We ran r2SCAN with spin-orbit coupling in second variation on Al₂B₂Co₃ (space group Cmmm, #65) and found that its orbital moment of the most magnetic atom in r2SCAN is 0.025 μB.